Q: What does RPBE give for uranium tetraboride (P4/mbm, No. 127)?
A: The spin moment of uranium is 1.13 Bohr magnetons.